Calculated properties

Task: estimate the r2SCAN+rVV10 result for Na4Bi3InTe8 [R-3m].
Answer: hull distance 12 meV per atom, crystal binding energy relative to isolated atoms 2.83 eV/atom, D_calc 6.08 g/cm^3 and formation energy with SOC -0.603 eV/atom

Task: estimate the r²SCAN result for NiPd7Cu4 [P-1].
Answer: unscreened plasma frequency 4.03 eV, √⟨v_F²⟩ 3.96 ×10⁵ m/s, ρ_0λ product 15.3 ×10⁻¹⁶ Ω m², plasma frequency along the direction where it is lowest 3.48 eV, plasma frequency along the direction where it is highest 4.63 eV and ρ × λ (best axis) 12.2 ×10⁻¹⁶ Ω m²